With PBEsol, we obtain for LaNiCuGa (R3m) a lowest optical phonon at the zone centre (negative if imaginary) of 85.92 cm⁻¹, a resistivity from phonons at 300 K (in the basal plane) of 22.10 μΩ cm, a resistivity from phonons at 300 K (along c) of 69.63 μΩ cm, an electron-phonon coupling constant λ of 0.493 and an electrons' mean free path at 300 K of 4.757 nm. Calculations on 2H-ScCuO2 (P63/mmc) with PBEsol yield a lowest optical phonon at the zone centre (negative if imaginary) of 52.09 cm⁻¹, a mean electronic relative permittivity of 6.048, a long-wavelength refractive index (mean over directions) of 2.459 and a birefringence (extraordinary less ordinary index) of -0.163. With PET-OMat-S+D3(BJ) (machine-learned potential), we obtain for In2CS (I-42d) a lowest optical phonon at the zone centre (negative if imaginary) of 68.86 cm⁻¹. Calculations on HfCoNiIn (F-43m) with PET-OMat-S (machine-learned potential) yield a lowest optical phonon at the zone centre (negative if imaginary) of 147.6 cm⁻¹. With LDA, we obtain for Ba3SSe2 (P-3m1) a lowest optical phonon at the zone centre (negative if imaginary) of 65.38 cm⁻¹. Calculations on Cd5Cu (P4/mmm) with r2SCAN yield a lowest optical phonon at the zone centre (negative if imaginary) of 24.39 cm⁻¹. Calculations on Ta8Pt (I4/mmm) with PBEsol yield a lowest optical phonon at the zone centre (negative if imaginary) of 94.72 cm⁻¹. Calculations on Sc3Zn2Ga (P-3m1) (+1.6% biaxial strain parallel to (0001)) with PET-OMat-S (machine-learned potential) yield a lowest optical phonon at the zone centre (negative if imaginary) of 99.44 cm⁻¹. Calculations on In2AlNAs2 (P3m1) with HSE06 yield a lowest optical phonon at the zone centre (negative if imaginary) of 41.02 cm⁻¹. Calculations on Cd2Mg2SeTe3 (P3m1) ([1-100], [11-20] shear strain component = +1.5%) with PBEsol yield a lowest optical phonon at the zone centre (negative if imaginary) of 22.82 cm⁻¹. With SevenNet-0 (machine-learned potential), we obtain for NaBaNb2O6 (P4/mmm) a lowest optical phonon at the zone centre (negative if imaginary) of 58.53 cm⁻¹. Calculations on WTi3N4 (Pmm2) with PBEsol yield a lowest optical phonon at the zone centre (negative if imaginary) of 202.6 cm⁻¹.